- TlAuThTe3 in Cmcm, orthorhombic: r2SCAN+rVV10 shifted to the HSE06 gap na(589 nm) 4.40, refractive index for 589 nm light polarised parallel to the b-axis 4.10, real part of the refractive index for E ∥ c at 589 nm 4.15
- Gd5V2O12 in C2, (100) surface, ending in 2 Gd over 4 O: r2SCAN+U m_loc of the uppermost Gd sites 6.77 μ_B
- CuAu-ordered GaAs0.5P0.5 in P-4m2, tetragonal, carbon at the phosphorus position (C_P): r2SCAN with HSE06 band edges acceptor ionization energy (0/-) 0.03 eV, E_CBM - E(0/-) 1.86 eV
- CaCuF5 in P2_1/c, monoclinic: r²SCAN E_above_hull 9 meV/atom, E_coh 4.24 eV/atom, theoretical density 3.50 g/cc